r²SCAN gives the sodium cerium chromium selenide Na2CeCrSe4 (space group P2/m, no. 10) an energy above hull (E_hull) of 91 meV per atom, a cohesive energy (E_coh) of 3.92 eV atom⁻¹ and a mass density of 4.72 g cm⁻³.
r²SCAN predicts that CaGa4 (space group C2/m) has a N(E_F) of 0.15 per eV per atom.
r2SCAN shifted to the HSE06 gap gives the manganese molybdenum sulfide MnMo2S4 (space group C2/m, no. 12) a long-wavelength refractive index of 3.94, an electronic contribution to the dielectric constant of 15.5, a refractive index at a wavelength of 589 nm of 3.75, a long-wavelength birefringence of 1.218, an optical birefringence at 589 nm of 1.310 and an absorption threshold for vertical transitions at α = 1 μm⁻¹ of 1.11 eV.
PET-OMat-S (machine-learned potential) gives Sc2MnRh3 (space group Cmmm) a bulk modulus B_0 of 139 GPa.
r²SCAN predicts that CrFeP2 (space group Pmc21) has a minimum iron–phosphorus bond distance d_min of 2.26 Å and a minimum chromium–phosphorus bond distance d_min of 2.33 Å.
r2SCAN with HSE06 band edges predicts that Fe on Ge's site in Ba2GeO4 (space group P21/c) (remark: further charges may be stable) has a ZPL energy for electron capture by the 0 charge state of 3.01 eV, an E_rel (e⁻ capture at q = 0) of 1.37 eV, a mean phonon energy E_ph for capture of an electron by the 0 charge state of 73 meV, a HR factor S, lower limit (e⁻ capture, charge state 0) of 18.7 and an emission peak energy for radiative electron capture in charge state 0 of 1.64 eV.
r²SCAN predicts that PbRaSi2O6 (space group Cmcm, no. 63) (at 300 K) has a κ-weighted median phonon speed of 2.2 km s⁻¹.
HSE06 predicts that KPrMo2O8 (space group C2/c) has a cell volume per atom of 14.8 Å³ per atom.
r2SCAN+rVV10 with HSE06 band edges gives Vac_Au in potassium gold phosphide K5AuP2 (space group P6_3/mmc, no. 194) a number of unpaired electrons in the 0 charge state of 1 and a number of unpaired electrons in the -1 charge state of 0.00.
r²SCAN gives Sc7Y6Te8Se6 (space group R-3, no. 148) a mass density of 5.52 g cm⁻³, an energy relative to competing phases of 85 meV per atom, a cohesive energy (E_coh) of 4.82 eV atom⁻¹ and a density of states at the Fermi energy of 0.43 per eV per atom.
r2SCAN+rVV10 predicts that C6H5N3O (space group P2_1/c, no. 14) has an effective mass m_n* for electrons 8° away from the a axis of 1.1 mₑ, an electron mass 8° off the ab-plane normal of 4.7 mₑ and an electron effective mass along b of 8.6 mₑ.
r2SCAN+rVV10 predicts that OsBr6Cl (space group C2/c, no. 15) has an energy above hull (E_hull) of 91 meV per atom, a cohesive energy (E_coh) of 2.49 eV atom⁻¹, a mass density of 4.86 g cm⁻³ and a spin-orbit-corrected formation energy per atom of -0.143 eV atom⁻¹.
HSE06 predicts that Pt in place of Ni at the interface of NiSi(010) on Si(001) (1.69×10¹⁴ per cm²) (remark: an idealized interface; the same calculation in r2SCAN failed its lab check) has an electron Schottky barrier height of 0.69 eV and a p-type Schottky barrier height of 0.46 eV.
PBEsol predicts that calcium metaborate (space group Cccm, no. 66) has a lowest ω_opt(Γ) (< 0 if imaginary) of 113.9 cm⁻¹, an average high-frequency dielectric constant of 3.009 and an orientationally averaged refractive index in the long-wavelength limit of 1.734.
r2SCAN shifted to the HSE06 gap predicts that NaCaBe2(BO3)2F (space group Cc) has a long-wavelength refractive index of 1.58, an electronic contribution to the dielectric constant of 2.50, a refractive index at a wavelength of 589 nm of 1.59, a long-wavelength birefringence of 0.043, an optical birefringence at 589 nm of 0.045 and an Abbe number V_d of 79.
As measured, KBr (Fm-3m) has a band gap of 7.6 eV. r2SCAN+rVV10 with independent particles and G0W0's gap, where absorption reaches 1 per μm gives rock-salt potassium bromide (on the r2SCAN+rVV10 structure) a calculated optical gap of 7.56 eV.
optB88-vdW predicts that the calcium aluminum telluride Ca2Al2Te5 (space group P-3m1, no. 164) (remark: doubtful: it includes the strain energy of another functional's geometry) has a ΔE_f of -1.04 eV atom⁻¹.
r²SCAN predicts that Nb5Mo3 (space group P4/mmm) (-2% biaxial strain in the (100) plane) has a cell volume per atom of 16.6 Å³ per atom.
r²SCAN predicts that YCu11Zn intermetallic (space group C2/m, no. 12) has a bare intraband plasma frequency ħω_p of 5.33 eV, a smallest principal Drude plasma energy ħω_p of 4.36 eV, a lowest plasmon frequency of 11.38 eV, a quasi-static Q_LSPR (−ε_1/ε_2) at 633 nm of 1.1, a total solar absorptance of an opaque surface of 25 % and a visible transmittance T_vis at a film thickness of 10 nm of 32 %.
HSE06, with r2SCAN's spin-orbit correction predicts that the thallium copper tin telluride Tl2Cu2SnTe4 (space group Fmm2, no. 42) (wavelength: 630, thickness: 500, diameter: 5, bias: 0, gap: HSE06, bands: hse06) has a calculated photodiode band gap of 0.84 eV.
r²SCAN gives Mg2IrSn intermetallic (space group P6_3/mmc, no. 194) an electric field gradient V_zz at Mg of -0.98 ×10²¹ V/m², an EFG asymmetry parameter η at the Mg site of 0.00, a Mg quadrupolar coupling constant C_Q (absolute value) of 4.71 MHz, a Mg NQR frequency ν_NQR (highest line) of 1.41 MHz, an electric field gradient V_zz at Sn of 31.7 ×10²¹ V/m² and an EFG asymmetry parameter η at the Sn site of 0.00.
r2SCAN+rVV10 gives C15H17AgN2O2S (space group P-1, no. 2) an electron effective mass m* of 9.70 mₑ.
r²SCAN gives the titanium tin oxide TiSn4O10 (space group P-1, no. 2) an O 2p electron count per atom (filled states) of 5.0 and an oxygen 2p band centre (filled states only, valence band top at zero) of -2.54 eV.
r2SCAN+rVV10 gives the (010) surface plane of indium gallium sulfide InGaS3 (space group Cmc2_1, no. 36) (top layer S, then S and Ga) a surface energy γ of 0.14 J m⁻².